r2SCAN predicts that TiSeTe (F-43m) has a volume of the conventional unit cell of 1241 Å³, a number of atoms in the cell of 48 and a volume per atom of 25.86 Å³.

r2SCAN gives Hf₃C₂ (Fddd) a volume of the conventional unit cell (80 atoms) of 1194 Å³ and a volume per atom of 14.92 Å³.

HSE06 predicts that LaTiNO2 (I212121) has a volume of the unit cell (20 atoms) of 242.9 Å³.

r2SCAN gives Li₅AlSe₄ (P4̄2m) a cell volume V (10 atoms) of 198.5 Å³.

r2SCAN+rVV10 predicts that BaAg₂BiS₄ (I4̄2m) has a conventional cell volume of 397.6 Å³ and a number of formula units Z of 2.

r2SCAN+rVV10 predicts that HgZn₂Se₃ (Cc) has a unit cell volume of 584.9 Å³, a number of atoms in the cell of 24 and a volume per atom of 24.37 Å³.

SevenNet-l3i5 (machine-learned potential) predicts that Mn₈Ru₄SiGe₃ (P4̄3m) has a unit cell volume of 203.2 Å³ and a number of formula units Z of 1.

B3LYP predicts that Sc3CrO6 (R-3) has a unit cell volume (hexagonal axes) of 693.6 Å³ and a number of formula units Z of 6.

LDA gives wurtzite AlN (P63mc) a unit cell volume (Z = 2) of 41.06 Å³.

r2SCAN predicts that NbGaSi (I4₁/amd) has a volume of the conventional unit cell of 369.4 Å³ and a number of formula units Z of 8.

PET-OMAD-S (machine-learned potential) predicts that Pt₂Pd₈Bi (C2/m) has a volume of the unit cell of 337.7 Å³, a number of atoms in the cell of 22 and a volume per atom of 15.35 Å³.

r2SCAN gives KOsTeO₆ (P312) a volume of the unit cell (Z = 1) of 140.8 Å³.

PBE+D3(BJ) gives NbSe₂ (P6₃/mmc) a cell volume V of 127.0 Å³ and a number of atoms in the cell of 6.

r2SCAN predicts that V3Ni9Cu3Zn (P21/m) has a unit-cell volume of 355.2 Å³ and a number of formula units Z of 2.

PBEsol predicts that Sr₂AgZn (Amm2) has a unit cell volume (Z = 2) of 241.4 Å³.

r2SCAN gives Ca₂MgAl₃ (R3̄m) a cell volume V (hexagonal axes, 18 atoms) of 407.3 Å³ and a volume per atom of 22.63 Å³.